{"compound": "Sr2PdPtH8", "space_group": "C2/m", "method": "HSE06", "calculated band gap [eV]": 2.41}
{"compound": "HfV2SnS8", "space_group": "Pm", "system": "2D sheet, 1L", "method": "LDA", "calculated band gap [eV]": 0.00}
{"compound": "LiMnO2", "space_group": "I4_1/a", "method": "r2SCANh", "calculated band gap [eV]": 2.35}
{"compound": "C4H5BrClN3", "space_group": "P-1", "system": "+4.5% biaxial strain in the (001) plane, other dimensions held", "method": "HSE06+D3", "calculated band gap [eV]": 3.71}
{"compound": "NaTlHfCl6", "space_group": "P-31c", "method": "r2SCAN+rVV10", "calculated band gap [eV]": 3.58}
{"compound": "LaEu2TaO6", "space_group": "C2/m", "method": "HSE06", "calculated band gap [eV]": 1.99}
{"compound": "Nb6Ag3Hg", "space_group": "Amm2", "method": "HISS", "calculated band gap [eV]": 0.00}
{"compound": "FeC2N2SeS", "space_group": "Cm", "method": "rVV10", "remark": "not the ground state", "calculated band gap [eV]": 0.00}
{"compound": "LiErGe", "space_group": "P-62m", "method": "HSE06", "remark": "4f levels left out", "calculated band gap [eV]": 0.00}
{"compound": "BeAl2SiAs4", "space_group": "I-4", "method": "HSE06", "calculated band gap [eV]": 1.81}
{"compound": "Rb2SeCl4IBr", "space_group": "I4mm", "system": "under +2.25% shear between [100] and [001]", "method": "r²SCAN", "calculated band gap [eV]": 1.94}
{"compound": "Li2TlGaTe4", "space_group": "I-4", "system": "ε_[001] = +2%, uniaxial", "method": "r2SCAN0", "calculated band gap [eV]": 2.40}
{"compound": "MnPtNiGa", "space_group": "F-43m", "method": "r²SCAN", "calculated band gap [eV]": 0.00}
{"compound": "VMoFe2As4", "space_group": "Pm", "method": "HISS", "calculated band gap [eV]": 0.00}
{"compound": "W2Co", "space_group": "I4/mcm", "method": "r²SCAN", "calculated band gap [eV]": 0.00}
{"compound": "Na3Nd2ErTe6", "space_group": "C2/m", "method": "HSE06", "remark": "4f levels left out", "calculated band gap [eV]": 1.73}